DFT results

crystal  space group  method  volume of the unit cell (24 atoms) [Å³]
CsRbHfO3  Cmcm  r2SCAN+rVV10  502.8